First-principles data

We ran r2SCAN meta-GGA on a neutral vacancy on the S sublattice in La3NiAlS7 (space group P63, no. 173) (6c site (0.09, 0.22, 0.56), under S-rich conditions) and found that its formation energy without structural relaxation is 3.23 eV and its Δμ_tot is 0.0 μ_B.
We ran r2SCAN meta-GGA on a neutral vacancy on the B sublattice in YB2C (space group Pbam, no. 55) (B-rich environment, lattice site 4h, frac. coords 0.15 0.47 0.5) and found that its formation energy without structural relaxation is 3.10 eV.
We ran r2SCAN meta-GGA on a neutral vacancy on the Rh sublattice in Nb2Rh4Zn3 (space group C2/m, no. 12) (4i site at (0.34, 0, 0.11), Rh-rich conditions) and found that its formation energy without structural relaxation is 2.47 eV and its Δμ_tot is 0.0 μ_B.
We ran r2SCAN meta-GGA on a neutral Si vacancy in Zr3Si (space group P42/n) (Si-rich) and found that its formation energy without structural relaxation is 4.08 eV and its Δμ_tot is 0.0 μ_B.
When a neutral vacancy on the Ba sublattice in BaAuSn3 (space group I4mm, no. 107) (Ba-rich conditions) is calculated with r2SCAN meta-GGA, the formation energy without structural relaxation is 3.13 eV.
We ran r2SCAN meta-GGA on a neutral vacancy on the Sr sublattice in SrPd3O4 (space group Pm-3n, no. 223) (Sr-rich conditions) and found that its formation energy without structural relaxation is 7.73 eV and its Δμ_tot is 0.0 μ_B.
We ran r2SCAN meta-GGA on a neutral vacancy on the N sublattice in α-copper nitrate (Wyckoff position 2a at (0, 0.78, 0.47), N-rich limit) and found that its formation energy without structural relaxation is 7.09 eV and its Δμ_tot is 1 μ_B.
We ran r2SCAN+rVV10 on a neutral H vacancy in BaHI (space group P4/nmm) (H-rich) and found that its formation energy without structural relaxation is 1.25 eV and its Δμ_tot is 1 μ_B.
When a neutral Zn vacancy in ScZn12 (space group I4/mmm) (site 8f at 0.25 0.25 0.25, Zn-rich) is calculated with r2SCAN meta-GGA, the formation energy without structural relaxation is 0.85 eV and the Δμ_tot is 0.0 μ_B.
We ran r2SCAN meta-GGA on a neutral vacancy on the Pt sublattice in MoPt2-type VPt2 (space group Immm, no. 71) (Pt-rich conditions) and found that its formation energy without structural relaxation is 2.38 eV and its Δμ_tot is 0.2 μ_B.
We ran r2SCAN meta-GGA on a neutral vacancy on the Sc sublattice in MgCu2-type ScNi2 (Sc-rich conditions) and found that its formation energy without structural relaxation is 2.98 eV and its Δμ_tot is 0.0 μ_B.
When a neutral vacancy on the Ga sublattice in gallium monoxide (space group P41212, no. 92) (Ga-rich conditions) is calculated with r2SCAN meta-GGA, the formation energy without structural relaxation is 7.65 eV and the Δμ_tot is 1 μ_B.
We ran r2SCAN meta-GGA on a neutral vacancy on the O sublattice in Ba4BiSbO8 (space group Cmmm, no. 65) (Wyckoff position 8o (0.26, 0, 0.27), under O-rich conditions) (remark: Another defect let the crystal relax to a form that is 3 meV per atom lower, so the crystal is unstable at 0 K) and found that its formation energy without structural relaxation is 4.35 eV and its Δμ_tot is 0.0 μ_B.
We ran r2SCAN meta-GGA on a neutral vacancy on the Nd sublattice in NdNi2Al3 (space group P6/mmm, no. 191) (Nd-rich conditions) and found that its formation energy without structural relaxation is 4.91 eV and its change in net magnetisation with 4f moments omitted is 0.0 μ_B.
We ran r2SCAN meta-GGA on a neutral vacancy on the Mg sublattice in Mg3TiNi2 (space group Fd-3m, no. 227) (Mg-rich conditions) and found that its formation energy without structural relaxation is 2.18 eV and its Δμ_tot is 0.0 μ_B.
We ran r2SCAN+rVV10 on a neutral vacancy on the In sublattice in indium(I) sulfide (space group P31m, no. 157) (3c site (0.29, 0, 0), under In-rich conditions) and found that its formation energy without structural relaxation is 0.47 eV.
When a neutral vacancy on the Ge sublattice in BGO (space group I-43d, no. 220) (Ge-rich conditions) is calculated with r2SCAN meta-GGA, the formation energy without structural relaxation is 11.62 eV and the Δμ_tot is 2 μ_B.
When a neutral vacancy on the Mo sublattice in dimolybdenum nitride (space group Pmmn, no. 59) (Wyckoff position 2a at (0.25, 0.25, 0.66), Mo-rich limit) is calculated with r2SCAN meta-GGA, the formation energy without structural relaxation is 1.87 eV and the Δμ_tot is 0.0 μ_B.
We ran r2SCAN meta-GGA on a neutral vacancy on the Sn sublattice in NbIrSn (space group F-43m, no. 216) (Sn-rich conditions) and found that its formation energy without structural relaxation is 5.43 eV and its Δμ_tot is 2 μ_B.
We ran r2SCAN meta-GGA on a neutral vacancy on the Si sublattice in fluorite-type nickel disilicide (Si-rich conditions) and found that its formation energy without structural relaxation is 0.65 eV and its Δμ_tot is 0.0 μ_B.
When a neutral Cu vacancy in PrCu4Al8 (space group I4/mmm) (Cu-rich) is calculated with r2SCAN meta-GGA, the formation energy without structural relaxation is 1.14 eV and the change in net magnetisation with 4f moments omitted is 0.0 μ_B.
We ran r2SCAN meta-GGA on a neutral vacancy on the Sc sublattice in Sc3SeS3 (space group I4132, no. 214) (Sc-rich conditions) and found that its formation energy without structural relaxation is 3.06 eV and its Δμ_tot is 0.0 μ_B.
We ran r2SCAN meta-GGA on a neutral vacancy on the Y sublattice in Y11Sn10 (space group I4/mmm, no. 139) (16n site at (0, 0.33, 0.4), Y-rich conditions) and found that its formation energy without structural relaxation is 2.54 eV.
When a neutral vacancy on the C sublattice in cubic titanium monocarbide (C-rich conditions) is calculated with r2SCAN meta-GGA, the formation energy without structural relaxation is 1.54 eV and the Δμ_tot is 0.0 μ_B.